Mg2MnF6 (space group P-31m) / r2SCAN+U / shear modulus 43.6 GPa / Young's modulus 113 GPa / Poisson ratio 0.30 / density 3.49 g/cm³ / hydrostatic bulk modulus 93.0 GPa / universal anisotropy index 0.40
Ga0.375Al0.625N/GaN interface, coherently strained to (0001)-oriented GaN / HSE06 + spin-orbit coupling / electron barrier from the first layer into the second -0.726 eV / computed first layer's gap 4.31 eV / computed second layer's gap 3.22 eV